Computed values

Ga$_2$Rh$_4$Ba$_2$AsP in Amm2
functional: PET-OMat-S (machine-learned potential)
formation energy from the elements: -0.80 eV atom⁻¹

Nb in Fddd, (010) biaxial strain, ε = -0.75%
functional: PBEsol+DMFT
largest persistent d-electron local moment in the paramagnet: 0.076 μB
highest instantaneous on-site magnetic moment of the d electrons: 1.733 μB
quasiparticle mass renormalisation: 1.110

Bi$_2$Pd$_2$Ba in P2$_1$/m, (010) slab, Bi2Pd2Ba-terminated, with Bi2Pd2Ba beneath
functional: r2SCAN+rVV10
E$_{surf}$: 0.83 J/m2

InAgHf in P6$_3$/mmc, lattice fixed to that of HfPdIn
functional: r2SCAN+SOC
density of states within about 0.2 eV of the Fermi energy: 0.612 states/eV per atom

Ir3Zn2 in R-3m
functional: r2SCAN meta-GGA
density of states at the Fermi level: 0.44 per eV per atom

CuRh$_3$Zr$_2$ in P$\bar{3}$m1
functional: r2SCAN meta-GGA
bare intraband plasma frequency ħω_p: 3.48 eV
lowest plasmon energy: 13.39 eV
α$_s$ (opaque sample): 45 %
visible light transmission (VLT) through a 10 nm film: 22 %
width of the hyperbolic region: 0.00 eV
interband ε$_2$ averaged over 800–2500 nm: 35

V2MnGe in Ama2
functional: r2SCAN meta-GGA
principal EFG component V$_{zz}$ at the Mn site: 1.26 ×10²¹ V/m²
manganese electric field gradient (EFG) asymmetry parameter: 0.06
magnitude of C$_Q$(Mn): 10.0 MHz
highest Mn NQR frequency: 3.01 MHz
principal EFG component V$_{zz}$ at the Ge site: 2.71 ×10²¹ V/m²
germanium electric field gradient (EFG) asymmetry parameter: 0.88

Ni$_7$W$_6$ in R$\bar{3}$m
functional: SevenNet-0 (machine-learned potential)
Hill-averaged shear modulus G$_H$: 79.66 GPa
isotropic Young's modulus in the Voigt–Reuss–Hill (VRH) scheme: 218.8 GPa
c$_{11}$: 408.3 GPa
c$_{12}$: 226.9 GPa
c$_{13}$: 215.3 GPa
c$_{33}$: 470.6 GPa

I41/amd YSi2(001) on P31c Ge3N4(10-10)
functional: r2SCAN+rVV10 with HSE06 band edges
remark: this method failed a lab check: a barrier's change between two metals on one substrate
φ$_{Bn}$: 1.40 eV
φ$_{Bp}$: 2.42 eV

ThCe$_2$Ca$_3$As$_6$ in C2/m
functional: r2SCAN+rVV10
atomic volume: 26.6 Å3/atom

AuCu$_4$Ca$_2$Ge$_3$ in P$\bar{4}$m2
functional: r2SCAN meta-GGA
density of states at the Fermi level: 0.36 per eV per atom

Mg4CoIn in Immm
functional: r2SCAN meta-GGA
stiffness matrix element C$_{44}$: 33.2 GPa
stiffness matrix element C$_{55}$: 23.9 GPa
stiffness matrix element C$_{66}$: 10.5 GPa

In$_6$Mg$_6$La in Immm
functional: r2SCAN meta-GGA
In 5p electron count per atom (filled states): 2.6
DOS-weighted average of E − E$_F$ over occupied In 5p states: -2.60 eV

InRh$_5$Sc$_2$ in Pbam
functional: r2SCAN meta-GGA
principal EFG component V$_{zz}$ at the Sc site: -0.44 ×10²¹ V/m²
scandium electric field gradient (EFG) asymmetry parameter: 0.27
magnitude of C$_Q$(Sc): 2.34 MHz
highest Sc NQR frequency: 0.497 MHz
principal EFG component V$_{zz}$ at the In site: 4.36 ×10²¹ V/m²
indium electric field gradient (EFG) asymmetry parameter: 0.31

Al$_2$AgZr in P4/mmm
functional: r2SCAN meta-GGA
principal EFG component V$_{zz}$ at the Zr site: 0.28 ×10²¹ V/m²
zirconium electric field gradient (EFG) asymmetry parameter: 0.00
magnitude of C$_Q$(Zr): 1.19 MHz
highest Zr NQR frequency: 0.357 MHz
principal EFG component V$_{zz}$ at the Ag site: 7.44 ×10²¹ V/m²
silver electric field gradient (EFG) asymmetry parameter: 0.00

Al$_4$Sr$_{11}$BaO$_{16}$F$_4$ in P422
functional: r2SCAN meta-GGA
remark: signs depend on the cell's orientation
linear electrooptic coefficient r41 (ionic term): 0.19 pm/V

Hf$_3$CN$_2$ in I4/mmm
functional: MS0
formation energy from the elements: -1.56 eV atom⁻¹

CuFeTeO6 in P42nm
functional: r2SCAN+U
energy above the ground-state hull: 46 meV/atom
theoretical density: 6.01 g/cm3
formation energy E$_f$ calculated with spin–orbit coupling (SOC): -1.141 eV atom⁻¹

AgScSSe in R3m
functional: HSE06 hybrid DFT
calculated E$_g$ (direct): 2.779 eV

Sc3IrO6 in R-3
functional: r2SCAN meta-GGA
first moment of the normalized scandium partial phonon density of states: 283 1/cm
first moment of the normalized iridium partial phonon density of states: 176 1/cm
first moment of the normalized oxygen partial phonon density of states: 449 1/cm

Ca$_3$SrPo$_4$ in Pm$\bar{3}$m
functional: DFT (PBEsol)
atomic volume: 35.0 Å3/atom

Ba$_5$CmO$_6$ in C2/m
functional: r2SCAN meta-GGA
calculated E$_{gap}$ with SO coupling: 0.00 eV

BiInPt$_2$ in P$\bar{6}$m2
functional: r2SCAN meta-GGA
principal EFG component V$_{zz}$ at the In site: 8.13 ×10²¹ V/m²
indium electric field gradient (EFG) asymmetry parameter: 0.00
magnitude of C$_Q$(In): 152 MHz
highest In NQR frequency: 25.3 MHz
principal EFG component V$_{zz}$ at the Bi site: 9.32 ×10²¹ V/m²
bismuth electric field gradient (EFG) asymmetry parameter: 0.00

cubic CdF$_2$ (111)/monoclinic AlGa$_3$N$_4$ (010) [wurtzite (11-20)] heterojunction
functional: r2SCAN+rVV10 with HSE06 band edges
valence band offset E$_v$(CdF$_2$) − E$_v$(AlGa$_3$N$_4$): -2.85 eV
conduction band offset E$_c$(CdF$_2$) − E$_c$(AlGa$_3$N$_4$): -1.35 eV

In$_3$CuLa$_3$ in C2/m
functional: r2SCAN meta-GGA
atomic volume: 29.3 Å3/atom

amorphous SiO$_2$/HfO$_2$ interface modified by a layer of protactinium oxide
functional: r2SCAN meta-GGA
remark: a learned potential made the glass
thickness gain: 3.32 Å
excess energy per cation over the crystalline oxide: 0.226 eV

Ga3AsSe3 in Cm
functional: r2SCAN and r2SCAN+rVV10
remark: signs depend on the cell's orientation
electronic contribution to the electro-optic coefficient r42: 3.32 pm/V
electronic contribution to the electro-optic coefficient r23: 3.20 pm/V
electronic contribution to the electro-optic coefficient r31: 2.26 pm/V
electronic contribution to the electro-optic coefficient r11: -2.71 pm/V
electronic contribution to the electro-optic coefficient r53: 2.27 pm/V
electronic contribution to the electro-optic coefficient r21: 0.99 pm/V

AgLaSi in P6$_3$mc
functional: r2SCAN meta-GGA
Si 3p electron count per atom (filled states): 3.3
DOS-weighted average of E − E$_F$ over occupied Si 3p states: -2.07 eV

Bi$_2$La$_4$AsSe in P2/m
functional: r2SCAN+rVV10
PDOS(E$_F$) of selenium 4p orbitals per eV per atom of Se: 0.039

Zr$_4$Ti$_4$CN in C2/m
functional: HSE06 hybrid DFT
remark: doubtful: it includes the strain energy of another functional's geometry
formation energy from the elements: -0.57 eV atom⁻¹

Mg$_2$OSe in Pmmn
functional: r2SCAN meta-GGA
m*$_h$,a: 0.23 mₑ
b-axis hole effective mass: 9.6 mₑ
m*$_h$,∥c: 11 mₑ

D022 Al$_3$Ti in I4/mmm
functional: r2SCAN meta-GGA
average on-site force constant of Ti: 189 N/m
average on-site force constant of Al: 124 N/m